{"formula": "CsF₃Pb", "sg": "R3c", "xc": "r2SCAN+rVV10", "volume of the conventional unit cell (hexagonal axes) [Å³]": 643.5, "number of atoms in the cell": 30}
{"formula": "C₁₅H₁₄N₂O₃", "sg": "C2/c", "xc": "r2SCAN+rVV10", "unit cell volume [Å³]": 1270, "number of formula units Z": 4, "volume per atom [Å³]": 9.340}
{"formula": "CaMg₃", "sg": "P6₃/mmc", "xc": "r2SCAN", "unit-cell volume (Z = 2) [Å³]": 214.3}
{"formula": "Ca₃GeO", "sg": "Imma", "xc": "r2SCAN", "unit cell volume (Z = 4) [Å³]": 417.0, "volume per atom [Å³]": 20.85}
{"formula": "NaS", "sg": "Pm3̄m", "xc": "PBEsol", "cell volume [Å³]": 37.67, "number of atoms in the cell": 2, "volume per atom [Å³]": 18.84}
{"formula": "CuSr₂Zn", "sg": "R3m", "xc": "MACE-MPA-0 (machine-learned potential)", "unit-cell volume (hexagonal axes, 12 atoms) [Å³]": 401.8}
{"formula": "InLuRu₂", "sg": "Fm3̄m", "xc": "r2SCAN", "unit cell volume [Å³]": 276.5, "number of formula units Z": 4}
{"formula": "RuCoNiCu", "sg": "I-4m2", "xc": "SevenNet-0 (machine-learned potential)", "volume of the conventional unit cell (Z = 2) [Å³]": 94.91}